Computed values

crystal; space group; method; remark; shortest O nearest-neighbour distance [Å]
monoclinic AlNbO4; #12; r2SCAN; doubtful: two programs disagree under PBEsol; 1.793